1. La4Tc3O12 (R-3): HSE06 calculated band-gap energy 3.01 eV
2. junction between MgSSe (Se fraction 0.0625) and AlGaAs (Al fraction 0.4375) on a (110) Ge substrate: HSE06 + spin-orbit coupling (remark: this method failed a lab check: barrier for electrons) conduction-band offset (second layer minus the first layer) -0.014 eV
3. Ba3BiO6 (P21/c): r²SCAN (remark: the magnetic order is undecided) net magnetization 0.10 μB per atom
4. Sr2Pd3ZnAs4 (P-4m2): r²SCAN DOS(EF) 0.27 per eV per atom
5. CsGaHP3O10 (C2): r²SCAN highest frozen-ion linear electro-optic coefficient 0.39 pm/V
6. C8H16N2S4 (P21/c): r2SCAN+rVV10 average QTAIM charge of C 0.16 e, average QTAIM charge of H 0.06 e, average QTAIM charge of N -1.25 e, average QTAIM charge of S 0.05 e
7. Nowotny–Juza LiCdP: optB88-vdW average volume per atom 19.0 A^3/atom
8. amorphous Al2O3 with a crystalline W3Lu metal gate: r²SCAN (remark: a learned potential made the glass) Φm of the separated electrode 3.809 eV, ideal work of separation with unrelaxed surfaces 3.506 J m⁻²
9. Mg2IrAg (Fm-3m): r²SCAN ρ0λ 11.0 10⁻¹⁶ Ω m², best-axis ρλ product 11.0 10⁻¹⁶ Ω m², resistivity × electron MFP, worst axis 11.0 10⁻¹⁶ Ω m², charge-current spin polarization Pj (majority spin positive) 0.00 %
10. C17H17N3O2S (P21): r2SCAN + spin-orbit coupling VB spin splitting 0.00 meV, conduction-band spin splitting 0.00 meV
11. Sc2ZrCu (P4/mmm): r²SCAN E_f -0.10 eV/atom
12. amorphous Sn75Zn14In11 oxide: r2SCAN+rVV10 (remark: a learned potential made the glass; this method failed its lab check; its conductivities tend to be low) κAF at 100 K 0.449 W m⁻¹ K⁻¹, κAF at 150 K 0.599 W m⁻¹ K⁻¹, κAF at 200 K 0.704 W m⁻¹ K⁻¹, κAF at 250 K 0.778 W m⁻¹ K⁻¹, κAF at 400 K 0.893 W m⁻¹ K⁻¹, κAF at 500 K 0.928 W m⁻¹ K⁻¹